DFT results

Calculations on V2Ni3Pd (space group Pmm2) with DFT-r2SCAN yield an elastic constant (C44) of 140 GPa, an elastic constant (C55) of 59.8 GPa and an elastic constant (C66) of 136 GPa.
Calculations on YHfPd6 (space group P4/mmm) with DFT-r2SCAN yield an elastic constant (C11) of 242 GPa, an elastic constant (C12) of 124 GPa, an elastic constant (C13) of 122 GPa, an elastic constant (C33) of 238 GPa, an elastic constant (C44) of 88.6 GPa and an elastic constant (C66) of 93.0 GPa.
With DFT-r2SCAN, we obtain for Ca3Ag4Si2 (space group C2/m) an elastic constant (C44) of 24.1 GPa, an elastic constant (C55) of 16.1 GPa, an elastic constant (C66) of 22.6 GPa, an elastic constant (C15) of -18.5 GPa, an elastic constant (C25) of -3.6 GPa and an elastic constant (C35) of -22.9 GPa.
Calculations on Ca2ZnPN (space group P21/m) with DFT-r2SCAN yield an elastic constant (C44) of 38.3 GPa, an elastic constant (C55) of 36.3 GPa, an elastic constant (C66) of 51.3 GPa, an elastic constant (C15) of 6.8 GPa, an elastic constant (C25) of 4.9 GPa and an elastic constant (C35) of 8.6 GPa.
Calculations on CaAg4Al (space group Cmmm) with DFT-r2SCAN yield an elastic constant (C11) of 116 GPa, an elastic constant (C12) of 50.1 GPa, an elastic constant (C13) of 58.1 GPa, an elastic constant (C22) of 115 GPa, an elastic constant (C23) of 57.6 GPa and an elastic constant (C33) of 143 GPa.
With r2SCAN+rVV10, we obtain for CaIn2Bi2 (space group P63/mmc) an elastic constant (C11) of 68.2 GPa, an elastic constant (C12) of 24.8 GPa, an elastic constant (C13) of 24.5 GPa, an elastic constant (C33) of 62.2 GPa and an elastic constant (C44) of 19.2 GPa.
Calculations on Sr2Mg3Zn2 (space group C2/m) with DFT-r2SCAN yield an elastic constant (C46) of 0.2 GPa.
With DFT-r2SCAN, we obtain for TiNi (nitinol) (space group P31m) an elastic constant (C11) of 218 GPa, an elastic constant (C12) of 141 GPa, an elastic constant (C13) of 138 GPa, an elastic constant (C33) of 197 GPa, an elastic constant (C44) of 49.7 GPa and an elastic constant (C15) of -10.7 GPa.